Calculated properties

compound  space group  functional  result
ThPb  #141  r2SCAN+rVV10  cell volume (8 atoms) 241.8 Å³
Au2GaSi2  #194  r²SCAN  unit cell volume 180.9 Å³; number of formula units Z 2
Mg2ZrCu4Ge  #123  HSE  conventional cell volume (Z = 1) 125.5 Å³
TiCrP  #189  PET-OMat-S (machine-learned potential)  cell volume 114.8 Å³; number of formula units Z 3; volume per atom 12.76 Å³
Sc4Al2O  #139  r²SCAN  cell volume (14 atoms) 272.7 Å³
SnCS4  #12  GGA-PBE  cell volume (24 atoms) 656.3 Å³
YFe2O6  #162  GGA-PBEsol  cell volume V (Z = 1) 98.23 Å³; volume per atom 10.91 Å³
SrZrO3  #127  SevenNet-l3i5 (machine-learned potential)  unit-cell volume 144.3 Å³; number of atoms in the cell 10
AgZn2GaO4  I222  GGA-PBEsol  conventional cell volume 201.0 Å³; number of atoms in the cell 16; volume per atom 12.56 Å³
MgCd3TeS2Se  #6  GGA-PBEsol  unit-cell volume 218.2 Å³; number of formula units Z 1
Pm6BiO12  #148  r²SCAN  unit cell volume (hexagonal axes) 872.1 Å³; number of atoms in the cell 57
EuPt2InSi  P4/nmm  r²SCAN  unit cell volume (10 atoms) 199.2 Å³
In  Fm-3m  PET-OMAD-S (machine-learned potential)  unit cell volume 102.4 Å³; number of atoms in the cell 4
W2AlC  #194  r²SCAN  volume of the unit cell (8 atoms) 105.3 Å³
La2Zn4Ga3Sn  #115  r²SCAN  unit cell volume 204.0 Å³; number of formula units Z 1
GeSi2  #164  LDA  conventional cell volume 123.2 Å³; number of atoms in the cell 6
Pb4MgSe3Te2  #166  PBE0  unit cell volume (hexagonal axes, Z = 3) 886.8 Å³; volume per atom 29.56 Å³
zinc-blende InN  -  r²SCAN  unit cell volume (8 atoms) 125.3 Å³
In2Pb  Fm-3m  PET-MAD-S 1.6 (machine-learned potential)  unit cell volume 396.3 Å³; number of atoms in the cell 12
CsKPtCl3Br3  #160  GGA-PBEsol  unit cell volume (hexagonal axes) 802.6 Å³; number of formula units Z 3
FeMo7  #229  GGA-PBE  volume of the conventional unit cell 244.7 Å³; number of atoms in the cell 16
beta-WP2  -  GGA-PBEsol  unit cell volume 173.7 Å³; number of atoms in the cell 12; volume per atom 14.47 Å³
Sr2MgWO6  #124  GGA-PBEsol  cell volume (Z = 2) 249.0 Å³
In2B2P3As  #115  GGA-PBEsol  volume of the conventional unit cell (Z = 1) 144.2 Å³